DFT results

Task: estimate the r2SCAN meta-GGA result for Ti3VGa2C2 in No. 156.
Answer: spectral reflectance R(λ) at 450 nm 49 %, spectral reflectance R(λ) at 550 nm 51 %, spectral reflectance R(λ) at 633 nm 50 % and spectral reflectance R(λ) at 650 nm 50 %

Q: What does r2SCAN meta-GGA give for Rh3Pt5 in No. 123?
A: The spectral reflectance R(λ) at 450 nm is 73 %, the spectral reflectance R(λ) at 550 nm is 77 %, the spectral reflectance R(λ) at 633 nm is 78 % and the spectral reflectance R(λ) at 650 nm is 78 %.

Task: estimate the r2SCAN meta-GGA result for NiRu3P2 in No. 26.
Answer: spectral reflectance R(λ) at 450 nm 50 %, spectral reflectance R(λ) at 550 nm 54 %, spectral reflectance R(λ) at 633 nm 54 % and spectral reflectance R(λ) at 650 nm 54 %

Task: estimate the r2SCAN meta-GGA result for NbIr4Zn3 in No. 123.
Answer: spectral reflectance R(λ) at 450 nm 58 %, spectral reflectance R(λ) at 550 nm 51 %, spectral reflectance R(λ) at 633 nm 48 % and spectral reflectance R(λ) at 650 nm 48 %